Simulation summary

Crystal; Space group; Theory; F 2p orbital occupancy per atom; Band center ε_2p − E_VBM of occupied F states [eV]
CoLa₂F₈; C2/m; r2SCAN+U; 5.5; -3.87